Calculated properties

crystal & space group & theory & remark & result \\
\hline
Ga$_{8}$Cu$_{3}$Pd & Pm$\bar{3}$m & r2SCAN meta-GGA & - & unit cell volume 194.4 Å³; number of formula units Z 1 \\
Li$_{5}$Na$_{3}$S$_{4}$ & Pm & r2SCAN+D3(BJ)-ATM & - & unit cell volume 209.0 Å³; number of formula units Z 1 \\
AgAs & P$\bar{3}$m1 & PET-OMat-S (machine-learned potential) & - & unit cell volume 90.86 Å³; number of atoms in the cell 4 \\
Tl3W4O12 & Im-3m & r2SCAN meta-GGA & - & unit cell volume (Z = 2) 489.4 Å³ \\
Fe$_{4}$MnNb$_{2}$Zr & R3m & r2SCAN meta-GGA & - & unit cell volume (hexagonal axes) 1050 Å³; number of formula units Z 9; volume per atom 14.59 Å³ \\
Ga$_{2}$Ta$_{3}$ & P4/mbm & DFT (PBEsol) & - & unit cell volume 163.7 Å³; number of formula units Z 2 \\
MnOF & Pmn2$_{1}$ & r2SCAN+U & - & unit cell volume 65.88 Å³; number of atoms in the cell 6 \\
GaKGeO$_{4}$ & I$\bar{4}$ & MACE-MPA-0 (machine-learned potential) & - & unit cell volume (14 atoms) 237.6 Å³ \\
Sn$_{4}$Fe & P4/mcc & PET-OMat-S (machine-learned potential) & doubtful: it relaxed to a cell whose proportions differ from the given one's by over 8% & unit cell volume (Z = 2) 237.3 Å³ \\
beta-trigermanium tetranitride & P6$_{3}$/m & revPBE+D3 & - & unit cell volume 174.9 Å³; number of formula units Z 2 \\
CuPd$_{2}$La$_{3}$ & P2$_{1}$/m & r2SCAN meta-GGA & - & unit cell volume (12 atoms) 305.5 Å³ \\
ordered PbS$_{0.25}$Se$_{0.75}$ & Pmm2 & PET-OMAD-S (machine-learned potential) & - & unit cell volume (8 atoms) 222.3 Å³ \\
plumbous oxide & P6$_{3}$mc & DFT-LDA & - & unit cell volume (4 atoms) 80.90 Å³ \\
SnTa$_{3}$ & Pm$\bar{3}$n & DFT (PBE) & - & unit cell volume (Z = 2) 150.5 Å³ \\
AlFe$_{3}$Ti$_{2}$ & P4/mmm & PET-OMat-S (machine-learned potential) & - & unit cell volume (6 atoms) 75.15 Å³ \\
trizinc diarsenide & Pn$\bar{3}$m & PW91 & - & unit cell volume (Z = 2) 212.1 Å³ \\
Cs2SeF2BrCl3 & Fmm2 & DFT-LDA & - & unit cell volume (Z = 4) 938.9 Å³ \\
Ca2NiB2N2 & P-4m2 & DFT (PBE) & - & unit cell volume (7 atoms) 92.05 Å³ \\
Ca2CoNi2 & Immm & r2SCAN meta-GGA & - & unit cell volume 183.2 Å³; number of formula units Z 2 \\
NiRu$_{5}$Ti$_{4}$ & P4/mmm & DFT (PBEsol) & - & unit cell volume 137.4 Å³; number of formula units Z 1 \\
6H-carborundum & P6$_{3}$mc & Vashishta (force field) & - & unit cell volume 123.8 Å³; number of atoms in the cell 12 \\
Cd4Pb2S3Se3 & P3m1 & DFT (PBEsol) & - & unit cell volume 350.3 Å³; number of formula units Z 1 \\
VF2 & P-3m1 & r2SCAN+rVV10 & - & unit cell volume (Z = 1) 36.09 Å³; volume per atom 12.03 Å³ \\
NiTiSi$_{2}$ & Pmn2$_{1}$ & PET-OMat-S (machine-learned potential) & - & unit cell volume 104.6 Å³; number of formula units Z 2 \\